Q: What does SevenNet-0 (machine-learned potential) give for Zn2Ga3Al3 [Immm]?
A: The cell volume V is 270.5 Å³ and the number of formula units Z is 2.